Calculated properties

With r2SCAN meta-GGA, we obtain for Be13 Y1 (space group Fm-3c) an electrons per atom (filled shells, Y 4d) of 2.0 and a band centre from the Fermi level (filled shells, Y 4d) of -2.49 eV. Calculations on Cd1 F6 Li1 Zn1 (space group P4_2nm) with r2SCAN meta-GGA yield an electrons per atom (filled shells, Cd 4d) of 9.8, a band centre from the Fermi level (filled shells, Cd 4d) of -5.25 eV, an electrons per atom (filled shells, Zn 3d) of 9.8, a band centre from the Fermi level (filled shells, Zn 3d) of -4.02 eV, an electrons per atom (filled shells, F 2p) of 5.7 and a band centre from the Fermi level (filled shells, F 2p) of -2.08 eV. With r2SCAN meta-GGA, we obtain for In21 Pd10 Sm4 (space group C2/m) an electrons per atom (filled shells, Sm 5d) of 2.3, a band centre from the Fermi level (filled shells, Sm 5d) of -2.31 eV, an electrons per atom (filled shells, Pd 4d) of 9.3, a band centre from the Fermi level (filled shells, Pd 4d) of -3.40 eV, an electrons per atom (filled shells, In 5s) of 1.1 and a band centre from the Fermi level (filled shells, In 5s) of -5.87 eV. Calculations on Ni1 Pt2 Y3 (space group P2_1/m) with r2SCAN meta-GGA yield an electrons per atom (filled shells, Y 4d) of 2.0, a band centre from the Fermi level (filled shells, Y 4d) of -2.48 eV, an electrons per atom (filled shells, Ni 3d) of 8.9, a band centre from the Fermi level (filled shells, Ni 3d) of -1.50 eV, an electrons per atom (filled shells, Pt 5d) of 9.0 and a band centre from the Fermi level (filled shells, Pt 5d) of -3.62 eV. With r2SCAN+U, we obtain for CaCu3Ga2Sb2O12 (space group Pn-3) an electrons per atom (filled shells, Sb 5s) of 0.7, a band centre from the valence band top (filled shells, Sb 5s) of -8.41 eV, an electrons per atom (filled shells, Sb 5p) of 1.1, a band centre from the valence band top (filled shells, Sb 5p) of -5.04 eV, an electrons per atom (filled shells, O 2p) of 5.1 and a band centre from the valence band top (filled shells, O 2p) of -2.75 eV. With r2SCAN meta-GGA, we obtain for K2RhTe3O12 (space group R-3m) an electrons per atom (filled shells, K 3p) of 6.0, a band centre from the valence band top (filled shells, K 3p) of -12.60 eV, an electrons per atom (filled shells, Rh 4d) of 6.9, a band centre from the valence band top (filled shells, Rh 4d) of -3.40 eV, an electrons per atom (filled shells, Te 5s) of 0.7 and a band centre from the valence band top (filled shells, Te 5s) of -10.94 eV. With r2SCAN+rVV10, we obtain for Ag2CdCl4 (space group I-42m) an electrons per atom (filled shells, Ag 4d) of 9.9, a band centre from the valence band top (filled shells, Ag 4d) of -1.77 eV, an electrons per atom (filled shells, Cd 4d) of 10, a band centre from the valence band top (filled shells, Cd 4d) of -7.64 eV, an electrons per atom (filled shells, Cl 3p) of 5.6 and a band centre from the valence band top (filled shells, Cl 3p) of -2.68 eV. Calculations on Br4 Ga1 I1 Pb1 (space group C2/m) with r2SCAN+rVV10 yield an electrons per atom (filled shells, Pb 6s) of 2.0, a band centre from the valence band top (filled shells, Pb 6s) of -6.64 eV, an electrons per atom (filled shells, Pb 6p) of 1.5, an electrons per atom (filled shells, Ga 4s) of 0.9, a band centre from the valence band top (filled shells, Ga 4s) of -7.32 eV and an electrons per atom (filled shells, Ga 4p) of 1.6. With r2SCAN+U, we obtain for Cu1 Mn1 O6 Sr3 (space group C2/c) an electrons per atom (filled shells, Cu 3d) of 9.2, a band centre from the valence band top (filled shells, Cu 3d) of -3.51 eV, an electrons per atom (filled shells, Mn 3d) of 4.8, a band centre from the valence band top (filled shells, Mn 3d) of -3.64 eV, an electrons per atom (filled shells, O 2p) of 5.2 and a band centre from the valence band top (filled shells, O 2p) of -2.03 eV. Calculations on Br4 In2 Na1 Tl1 (space group P2/m) with r2SCAN+rVV10 yield an electrons per atom (filled shells, Br 4p) of 5.4 and a band centre from the valence band top (filled shells, Br 4p) of -3.19 eV. Calculations on C20H15NS (space group P2_1) with r2SCAN+rVV10 yield an electrons per atom (filled shells, C 2p) of 2.8, a band centre from the valence band top (filled shells, C 2p) of -5.29 eV, an electrons per atom (filled shells, H 1s) of 0.7, a band centre from the valence band top (filled shells, H 1s) of -6.68 eV, an electrons per atom (filled shells, N 2p) of 3.5 and a band centre from the valence band top (filled shells, N 2p) of -6.67 eV. With r2SCAN meta-GGA, we obtain for La3 Pd2 Pt7 (space group R-3m) an electrons per atom (filled shells, Pt 5d) of 8.9 and a band centre from the Fermi level (filled shells, Pt 5d) of -3.42 eV. Calculations on Sb1 Te3 (space group P4/mmm) with r2SCAN+rVV10 yield an electrons per atom (filled shells, Te 5p) of 4.0 and a band centre from the Fermi level (filled shells, Te 5p) of -3.54 eV. With r2SCAN+U, we obtain for K4PdPu3O12 (space group Im-3m) an electrons per atom (filled shells, K 3p) of 6.0, a band centre from the valence band top (filled shells, K 3p) of -12.30 eV, an electrons per atom (filled shells, Pd 4d) of 8.4, a band centre from the valence band top (filled shells, Pd 4d) of -2.39 eV, an electrons per atom (filled shells, Pu 6d) of 1.6 and a band centre from the valence band top (filled shells, Pu 6d) of -3.77 eV. Calculations on Ag2 Ni1 O4 Pd1 (space group P2/m) with r2SCAN+U yield an electrons per atom (filled shells, O 2p) of 5.0 and a band centre from the Fermi level (filled shells, O 2p) of -4.47 eV. Calculations on Cd1 Eu2 Tl1 (space group Fm-3m) with r2SCAN meta-GGA yield an electrons per atom (filled shells, Tl 6s) of 1.3, a band centre from the Fermi level (filled shells, Tl 6s) of -6.72 eV, an electrons per atom (filled shells, Tl 6p) of 2.3 and a band centre from the Fermi level (filled shells, Tl 6p) of -1.34 eV. Calculations on C2H14N2Nd2O16S4 (space group P2_1/c) with r2SCAN+rVV10 yield an electrons per atom (filled shells, C 2p) of 2.9, a band centre from the valence band top (filled shells, C 2p) of -5.51 eV, an electrons per atom (filled shells, S 3p) of 1.6, a band centre from the valence band top (filled shells, S 3p) of -5.54 eV, an electrons per atom (filled shells, O 2p) of 4.9 and a band centre from the valence band top (filled shells, O 2p) of -3.19 eV. Calculations on Ga1 In1 (space group Pmmm) with r2SCAN meta-GGA yield an electrons per atom (filled shells, Ga 4p) of 1.7 and a band centre from the Fermi level (filled shells, Ga 4p) of -3.73 eV. Calculations on C6H16Br2GeP2 (space group C2/c) with r2SCAN+rVV10 yield an electrons per atom (filled shells, Ge 4s) of 1.8, a band centre from the valence band top (filled shells, Ge 4s) of -5.84 eV, an electrons per atom (filled shells, Ge 4p) of 2.2, an electrons per atom (filled shells, C 2p) of 3.5, an electrons per atom (filled shells, P 3p) of 2.8 and an electrons per atom (filled shells, H 1s) of 0.6. Calculations on C2 Hf3 In2 Ti1 (space group P3m1) with r2SCAN meta-GGA yield an electrons per atom (filled shells, Hf 5d) of 2.9, a band centre from the Fermi level (filled shells, Hf 5d) of -2.78 eV, an electrons per atom (filled shells, Ti 3d) of 2.8, a band centre from the Fermi level (filled shells, Ti 3d) of -2.11 eV, an electrons per atom (filled shells, In 5s) of 1.2 and a band centre from the Fermi level (filled shells, In 5s) of -5.40 eV. With r2SCAN meta-GGA, we obtain for Ca2 Ga6 Mg1 Ni1 (space group P-3m1) an electrons per atom (filled shells, Ni 3d) of 8.9, a band centre from the Fermi level (filled shells, Ni 3d) of -2.28 eV, an electrons per atom (filled shells, Ga 4s) of 1.3, a band centre from the Fermi level (filled shells, Ga 4s) of -6.21 eV, an electrons per atom (filled shells, Ga 4p) of 2.5 and a band centre from the Fermi level (filled shells, Ga 4p) of -2.91 eV. Calculations on SrCaPd5As2 (space group P4/mmm) with r2SCAN meta-GGA yield an electrons per atom (filled shells, Pd 4d) of 9.4, a band centre from the Fermi level (filled shells, Pd 4d) of -2.90 eV, an electrons per atom (filled shells, As 4s) of 1.6, a band centre from the Fermi level (filled shells, As 4s) of -11.65 eV, an electrons per atom (filled shells, As 4p) of 3.8 and a band centre from the Fermi level (filled shells, As 4p) of -3.86 eV. With r2SCAN+U, we obtain for C4 Ni3 O12 Sr1 (space group R32) an electrons per atom (filled shells, Ni 3d) of 8.2, a band centre from the valence band top (filled shells, Ni 3d) of -2.71 eV, an electrons per atom (filled shells, C 2p) of 1.4, a band centre from the valence band top (filled shells, C 2p) of -6.64 eV, an electrons per atom (filled shells, O 2p) of 4.9 and a band centre from the valence band top (filled shells, O 2p) of -3.79 eV. With r2SCAN meta-GGA, we obtain for Ba1 O3 Sc1 (space group Pm-3m) an electrons per atom (filled shells, Ba 5p) of 5.9, a band centre from the Fermi level (filled shells, Ba 5p) of -10.42 eV, an electrons per atom (filled shells, Sc 3d) of 1.3, a band centre from the Fermi level (filled shells, Sc 3d) of -2.12 eV, an electrons per atom (filled shells, O 2p) of 5.0 and a band centre from the Fermi level (filled shells, O 2p) of -1.56 eV.